- ZrAuIn intermetallic (space group P63mc): DFT (r2SCAN) energy above hull 74 meV/atom, cohesive energy 4.38 eV/atom, states at Fermi level 0.27 per eV per atom, unenhanced Sommerfeld coefficient 1.92 mJ/(mol K²), density 10.58 g/cm³, formation energy with spin-orbit coupling -0.573 eV/atom
- amorphous Sb57In11Te18Se14: r2SCAN+rVV10 (remark: a learned potential made the glass) vibrational entropy at 300 K 5.80 k_B per atom, zero-point energy 18.4 meV/atom